Q: What does r2SCAN+U, with Ce⁴⁺ and U = 5 eV give for LiBa₃CeMgCd₄As₇ in R3m, no. 160 (U: 5, valence: 4)?
A: The position of the lowest empty 4f level by r2SCAN+U is 0.30 eV.